DFT results

Within r²SCAN+D3(BJ), C11H7AuIN (P-1) (at 2 GPa) is found to have a distance from hydrogen to the furthest atom in its first coordination sphere of 1.082 Å and a volume strain εV of -11.74 %.